HSE run on Ca3IrN3 [Cmcm, no. 63] finished: calculated band-gap energy = 0.38 eV